Compound	Method	Remark	Result
Im-3m Mo(110) on P4mm BaTiO3(100)	r²SCAN+rVV10	this method failed a lab check: work of separation	ideal work of separation 2.27 J m⁻²
Pnma GeS(100) on F-43m ErNiSb(110)	r²SCAN+rVV10	-	ideal work of separation 1.14 J m⁻²; smallest cross-interface atomic separation 2.28 Å; interface dipole 0.02 eV
MoC(112̄0)/monoclinic HfZrO₄(102̄) [ferroelectric hafnia (210)] stack	r²SCAN+rVV10	this method failed a lab check: work of separation	ideal work of separation 2.07 J m⁻²
Ir(111)/hexagonal C(0001) stack	r²SCAN+rVV10	-	ideal work of separation 0.557 J m⁻²; smallest cross-interface atomic separation 3.41 Å; Φ(film) − Φ(substrate) 1.27 eV
GaAs(100)/Cu₂CdGeSe₄(001) stack	r²SCAN+rVV10	-	ideal work of separation 1.21 J m⁻²; smallest cross-interface atomic separation 2.34 Å; interface dipole 0.59 eV
cubic CdS(100)/Sr₃Sn₂O₇(100) stack	r²SCAN+rVV10	-	ideal work of separation 0.93 J m⁻²; smallest cross-interface atomic separation 2.20 Å; interface dipole 1.64 eV
Hf(0001)/SrV₂O₆(001) stack	r²SCAN+rVV10	this method failed a lab check: work of separation	ideal work of separation 3.40 J m⁻²
Cu(100)/Bi₂SiO₅(100) stack	r²SCAN+rVV10	this method failed a lab check: work of separation	ideal work of separation 1.26 J m⁻²
BaSi₂O₅(100)/TiO₂(100) (P4₂/mnm) stack	r²SCAN+rVV10	-	ideal work of separation 0.290 J m⁻²; smallest cross-interface atomic separation 2.75 Å; interface dipole -0.690 eV
MnTiO₃(0001)/CaCO₃(0001) stack	r²SCAN+rVV10	-	ideal work of separation 1.44 J m⁻²; smallest cross-interface atomic separation 2.29 Å; interface dipole 1.51 eV
F-43m GaSb(110) on P42/nmc ZrO2(100)	r²SCAN+rVV10	-	ideal work of separation 0.79 J m⁻²; smallest cross-interface atomic separation 1.82 Å; interface dipole 1.42 eV
BaMg₂Bi₂(0001)/Ba₅Nb₄O₁₅(0001) stack	r²SCAN+rVV10	-	ideal work of separation 0.79 J m⁻²; smallest cross-interface atomic separation 1.98 Å
ZnSe(110)/NaTlO₂(101̄4) stack	r²SCAN+rVV10	-	ideal work of separation 0.452 J m⁻²; smallest cross-interface atomic separation 2.03 Å; interface dipole 1.93 eV
R-3m NaInSe2(01-12) on I4/mmm Sm2O2Te(102), fit 2	r²SCAN+rVV10	-	ideal work of separation 0.539 J m⁻²; smallest cross-interface atomic separation 2.99 Å; interface dipole 1.13 eV
CaF₂(110)/Cu₃VSe₄(110) stack	r²SCAN+rVV10	-	ideal work of separation 0.614 J m⁻²; smallest cross-interface atomic separation 1.94 Å; interface dipole -0.846 eV
Au(001)–Sr-terminated orthorhombic perovskite-structured SrSnO₃(010) interface	r²SCAN+rVV10	this method failed a lab check: a work of adhesion's change between two substrates	ideal work of separation 0.80 J m⁻²; work of adhesion W_ad (at most 2γ_metal) 0.80 J m⁻²; contact angle 115 °
YOF(0001)/Na₃OCl(100) stack	r²SCAN+rVV10	-	ideal work of separation 0.58 J m⁻²; smallest cross-interface atomic separation 2.19 Å; interface dipole 1.08 eV
Pt₃Ge₂(001)/GeSb₂Te₄(0001) stack	r²SCAN+rVV10	this method failed a lab check: work of separation	ideal work of separation 0.544 J m⁻²
SnTe(111)/Cu₂MgSiSe₄(010) stack	r²SCAN+rVV10	-	ideal work of separation 0.30 J m⁻²; smallest cross-interface atomic separation 2.60 Å; interface dipole -0.18 eV
Ia-3 Mg3P2(100) on P63/mmc WSe2(0001)	r²SCAN+rVV10	-	ideal work of separation 0.289 J m⁻²; smallest cross-interface atomic separation 2.78 Å; interface dipole -0.0957 eV
Cu(111)/TiC(100) stack, coincidence cell 2	r²SCAN+rVV10	-	ideal work of separation 2.53 J m⁻²; smallest cross-interface atomic separation 1.99 Å; Φ(film) − Φ(substrate) 0.437 eV
Mg(0001)/Sr₂Ru₃O₁₀(100) stack	r²SCAN+rVV10	-	ideal work of separation 4.18 J m⁻²; smallest cross-interface atomic separation 1.89 Å; Φ(film) − Φ(substrate) -0.252 eV
ZnGeAs₂(110)/GaAs(110) stack	r²SCAN+rVV10	-	work of separation W_sep 1.67 J m⁻²; min. cross-interface atomic distance 2.42 Å; interface dipole 0.08 eV
HoRh(110)/KErS₂(101̄4) stack	r²SCAN+rVV10	this method failed a lab check: work of separation	ideal work of separation 1.03 J m⁻²
TiAl(101)/CaSe(100) stack, coincidence cell 2	r²SCAN+rVV10	this method failed a lab check: work of separation	ideal work of separation 0.865 J m⁻²
rhombohedral Al₂O₃(0001)/SrZn₂P₂(0001) stack	r²SCAN+rVV10	-	ideal work of separation 1.15 J m⁻²; smallest cross-interface atomic separation 2.03 Å; interface dipole -0.563 eV
HfSe₃(001)/LaTaO₄(001) stack	r²SCAN+rVV10	-	ideal work of separation 0.37 J m⁻²; smallest cross-interface atomic separation 3.29 Å; interface dipole 0.00 eV
ScAl₃(100)/SrMg₂N₂(101̄1) stack	r²SCAN+rVV10	this method failed a lab check: work of separation	ideal work of separation 0.97 J m⁻²
CeO₂(110)/BaSrTi₂O₆(100) [perovskite (110)] stack	r²SCAN+rVV10	-	ideal work of separation 1.21 J m⁻²; smallest cross-interface atomic separation 2.29 Å; interface dipole -0.741 eV
P213 CoSi(100) on P-3m1 SrZn2As2(0001)	r²SCAN+rVV10	this method failed a lab check: work of separation	ideal work of separation 1.57 J m⁻²
InSe(0001) (P6̄m2)/As₂Te₃(100) stack	r²SCAN+rVV10	-	ideal work of separation 0.18 J m⁻²; smallest cross-interface atomic separation 3.55 Å; interface dipole 0.05 eV
Fm-3m Au(111) on Fdd2 Au2O3(010)	r²SCAN+rVV10	this method failed a lab check: work of separation	ideal work of separation 1.97 J m⁻²